DFT results

Crystal & Symmetry & Method & Remark & Result \\
\hline
praseodymium hexaboride & Pm-3m & optB88-vdW & - & volume of the conventional unit cell (Z = 1) 71.12 Å³; volume per atom 10.16 Å³ \\
AgSn$_{5}$ & Cmmm & PBEsol & doubtful: it relaxed to a cell whose proportions differ from the given one's by over 8% & volume of the conventional unit cell (Z = 2) 295.1 Å³ \\
CaCd$_{2}$As$_{2}$ & P-3m1 & PBE & - & volume of the conventional unit cell (5 atoms) 124.0 Å³ \\
elemental selenium & P3$_{1}$21 & LDA & - & volume of the conventional unit cell (3 atoms) 68.31 Å³ \\
Cs$_{5}$AgCl$_{4}$ & R-3m & r2SCAN & - & volume of the conventional unit cell (hexagonal axes, Z = 3) 1350 Å³ \\
MoTe$_{2}$O$_{7}$ & P-1 & r2SCAN+rVV10 & - & volume of the conventional unit cell (Z = 2) 277.4 Å³; volume per atom 13.87 Å³ \\
Co5Fe3 & Cmmm & MACE-MPA-0 (machine-learned potential) & - & volume of the conventional unit cell (Z = 2) 184.7 Å³ \\
Mg$_{3}$CdPbSeTe$_{4}$ & Cm & PBEsol & - & volume of the conventional unit cell 687.5 Å³; number of formula units Z 2; volume per atom 34.38 Å³ \\